Calculated properties

| Compound | Space group | lab value | Functional | Remark | Result |
|---|---|---|---|---|---|
| Sr3Ni2O5 | Immm | - | DFT-HSE06 | - | ion-clamped dielectric constant 4.38; real part of the refractive index 2.09; optical anisotropy Δn 0.172; reflectance in the transparent region below the gap 0.125; electronic polarizability 17.1 Å³ per formula unit |
| Ti3Y4O12 | P-1 | - | DFT-r2SCAN | - | ion-clamped dielectric constant 4.46; lattice contribution to the permittivity ε_latt 13.6; real part of the refractive index 2.11; optical anisotropy Δn 0.101; reflectance in the transparent region below the gap 0.128; electronic polarizability 30.7 Å³ per formula unit |
| CaBiO4CF | Pcca | - | DFT-r2SCAN | has imaginary modes | ion-clamped dielectric constant 3.77; real part of the refractive index 1.94; optical anisotropy Δn 0.149; reflectance in the transparent region below the gap 0.102; electronic polarizability 11.2 Å³ per formula unit; highest polar LO phonon frequency 1539 cm⁻¹ |
| SnZrMg2O6 | R3 | - | DFT-r2SCAN | - | ion-clamped dielectric constant 3.84; lattice contribution to the permittivity ε_latt 10.3; real part of the refractive index 1.96; optical anisotropy Δn 0.022; reflectance in the transparent region below the gap 0.105; electronic polarizability 13.2 Å³ per formula unit |
| SnCdTl2Te4 | I-42m | - | DFT-HSE06 | - | ion-clamped dielectric constant 11.1; real part of the refractive index 3.34; optical anisotropy Δn 0.148; reflectance in the transparent region below the gap 0.291; electronic polarizability 48.1 Å³ per formula unit |
| CuLi6B4O10 | P-1 | - | r²SCAN and HSE06 | - | ion-clamped dielectric constant 2.58; lattice contribution to the permittivity ε_latt 3.86; real part of the refractive index 1.61; optical anisotropy Δn 0.156; reflectance in the transparent region below the gap 0.054; electronic polarizability 16.4 Å³ per formula unit |
| MgAlF5·2H2O | Imma | - | DFT-r2SCAN | - | ion-clamped dielectric constant 1.97; lattice contribution to the permittivity ε_latt 3.13; real part of the refractive index 1.41; optical anisotropy Δn 0.032; reflectance in the transparent region below the gap 0.028; electronic polarizability 6.97 Å³ per formula unit |
| YN (yttrium nitride) | P63/mmc | - | DFT-r2SCAN | - | ion-clamped dielectric constant 6.31; lattice contribution to the permittivity ε_latt 29.4; real part of the refractive index 2.51; optical anisotropy Δn 0.254; reflectance in the transparent region below the gap 0.185; electronic polarizability 5.23 Å³ per formula unit |
| Li5NCl2 | R-3m | - | DFT-HSE06 | - | ion-clamped dielectric constant 3.31; real part of the refractive index 1.82; optical anisotropy Δn 0.019; reflectance in the transparent region below the gap 0.084; electronic polarizability 11.2 Å³ per formula unit |
| Mn2FeNbO6 | R3 | - | DFT-HSE06 | - | ion-clamped dielectric constant 5.31; real part of the refractive index 2.30; optical anisotropy Δn 0.155; reflectance in the transparent region below the gap 0.156; electronic polarizability 15.7 Å³ per formula unit |
| Al2CaC2 | P-3m1 | - | DFT-r2SCAN | - | ion-clamped dielectric constant 7.99; lattice contribution to the permittivity ε_latt 9.63; real part of the refractive index 2.83; optical anisotropy Δn 0.149; reflectance in the transparent region below the gap 0.228; electronic polarizability 10.8 Å³ per formula unit |
| low quartz (silica) | - | electronic permittivity = 2.4 (α-quartz), refractive index = 1.5418 (quartz, at 656.3 nm, 293 K), size of the birefringence = 0.00911 (quartz, single crystal, at 589 nm) | DFT-HSE06 | - | ion-clamped dielectric constant 2.34; real part of the refractive index 1.53; optical anisotropy Δn 0.009; reflectance in the transparent region below the gap 0.044; electronic polarizability 2.80 Å³ per formula unit |
| CuZn2AlTe4 | I-42m | - | r²SCAN and r²SCAN+rVV10 | - | ion-clamped dielectric constant 8.23; lattice contribution to the permittivity ε_latt 2.05; real part of the refractive index 2.87; optical anisotropy Δn 0.004; reflectance in the transparent region below the gap 0.233; electronic polarizability 37.2 Å³ per formula unit |
| melilite-type V2CoK2O7 | - | - | DFT-HSE06 | - | ion-clamped dielectric constant 2.98; real part of the refractive index 1.73; optical anisotropy Δn 0.188; reflectance in the transparent region below the gap 0.071; electronic polarizability 18.9 Å³ per formula unit |
| MnThSe3 | Cmcm | - | DFT-HSE06 | - | ion-clamped dielectric constant 8.57; real part of the refractive index 2.93; optical anisotropy Δn 0.126; reflectance in the transparent region below the gap 0.241; electronic polarizability 20.6 Å³ per formula unit |
| ScSnO2F | P4mm | - | DFT-r2SCAN | - | ion-clamped dielectric constant 4.44; lattice contribution to the permittivity ε_latt 22.6; real part of the refractive index 2.11; optical anisotropy Δn 0.150; reflectance in the transparent region below the gap 0.127; electronic polarizability 9.37 Å³ per formula unit |
| tetragonal lead(II) oxide | - | refractive index = 2.61 (litharge, average index, visible), size of the birefringence = 0.13 (litharge, at 671 nm, ordinary minus extraordinary index, Li light) | r²SCAN and r²SCAN+rVV10 | - | ion-clamped dielectric constant 6.03; lattice contribution to the permittivity ε_latt 9.74; real part of the refractive index 2.46; optical anisotropy Δn 0.112; reflectance in the transparent region below the gap 0.178; electronic polarizability 5.93 Å³ per formula unit |
| Cu3Ga2Se6O18 | P21/c | - | DFT-HSE06 | - | ion-clamped dielectric constant 3.55; real part of the refractive index 1.89; optical anisotropy Δn 0.088; reflectance in the transparent region below the gap 0.094; electronic polarizability 41.8 Å³ per formula unit |
| Mo2CuBiO8 | P1 | - | DFT-r2SCAN | - | ion-clamped dielectric constant 7.38; lattice contribution to the permittivity ε_latt 49.2; real part of the refractive index 2.72; optical anisotropy Δn 0.584; reflectance in the transparent region below the gap 0.213; electronic polarizability 25.6 Å³ per formula unit |
| Cu2MgSnS4 | I-42m | - | DFT-r2SCAN | - | ion-clamped dielectric constant 7.72; lattice contribution to the permittivity ε_latt 2.29; real part of the refractive index 2.78; optical anisotropy Δn 0.179; reflectance in the transparent region below the gap 0.222; electronic polarizability 27.2 Å³ per formula unit |
| IrSi3As2 | P1 | - | DFT-r2SCAN | - | ion-clamped dielectric constant 17.1; lattice contribution to the permittivity ε_latt 2.78; real part of the refractive index 4.13; optical anisotropy Δn 0.289; reflectance in the transparent region below the gap 0.373; electronic polarizability 21.8 Å³ per formula unit |
| SnBeSb2 | I-42d | - | r²SCAN and r²SCAN+rVV10 | - | ion-clamped dielectric constant 14.0; lattice contribution to the permittivity ε_latt 1.00; real part of the refractive index 3.74; optical anisotropy Δn 0.151; reflectance in the transparent region below the gap 0.334; electronic polarizability 21.6 Å³ per formula unit |
| CoCa2F6 | P21/c | - | r²SCAN+U and HSE06 | - | ion-clamped dielectric constant 2.12; lattice contribution to the permittivity ε_latt 4.42; real part of the refractive index 1.46; optical anisotropy Δn 0.023; reflectance in the transparent region below the gap 0.034; electronic polarizability 8.02 Å³ per formula unit |
| Pr3Si2S8I | C2/c | - | DFT-r2SCAN | - | ion-clamped dielectric constant 5.83; lattice contribution to the permittivity ε_latt 6.93; real part of the refractive index 2.41; optical anisotropy Δn 0.033; reflectance in the transparent region below the gap 0.172; electronic polarizability 50.6 Å³ per formula unit |